| compound | space group | functional | result |
|---|---|---|---|
| Th3P4-type Th3As4 | - | DFT (LDA) | volume of the unit cell (Z = 4) 666.4 Å³ |
| Ca2ScFe2Si3 | Cmcm | DFT (r2SCAN) | conventional cell volume 604.2 Å³; number of atoms in the cell 32 |
| rhombohedral AlNbC2 | #166 | DFT-PBEsol | volume of the conventional unit cell (hexagonal axes, 12 atoms) 124.1 Å³ |
| CoCu2Al3 | Fmm2 | DFT-PBE | volume of the unit cell (Z = 4) 335.9 Å³ |
| tetragonal ScAgTe2 | #113 | r2SCAN+D3(BJ) | cell volume V 210.1 Å³; number of formula units Z 2; volume per atom 26.26 Å³ |
| monoclinic SnGeS4 | #7 | r2SCAN+D3(BJ)-ATM | unit cell volume 303.7 Å³; number of formula units Z 2 |
| orthorhombic LaSb2Te | #63 | r2SCAN+rVV10 | unit cell volume (Z = 4) 503.8 Å³ |
| monoclinic Ni3Zn2Sn2 | #12 | PET-OMat-S (machine-learned potential) | conventional cell volume (Z = 2) 232.3 Å³; volume per atom 16.59 Å³ |
| orthorhombic Sr2Pd2SiGe5 | #38 | PET-MAD-S 1.6 (machine-learned potential) | unit-cell volume 405.8 Å³; number of formula units Z 2 |
| tetragonal MgAl4 | #139 | DFT-PBE | volume of the conventional unit cell (Z = 2) 176.0 Å³ |
| hexagonal Nb4B2SnS | #187 | rVV10 | volume of the conventional unit cell 125.8 Å³; number of formula units Z 1; volume per atom 15.72 Å³ |
| rhombohedral K4Sc3PaTe8 | #166 | r2SCAN+rVV10 | unit cell volume (hexagonal axes) 1584 Å³; number of formula units Z 3 |
| orthorhombic antimony sulfide bromide | #62 | HSE06+D3 | cell volume 302.8 Å³; number of atoms in the cell 12 |
| monoclinic hafnium titanate | #11 | DFT-PBEsol | unit-cell volume (12 atoms) 126.3 Å³ |
| CdZnS2 | P3m1 | PW91 | volume of the unit cell (4 atoms) 93.12 Å³; volume per atom 23.28 Å³ |
| BaNiO2 | I-42d | r2SCAN+U | conventional cell volume 245.9 Å³; number of atoms in the cell 16; volume per atom 15.37 Å³ |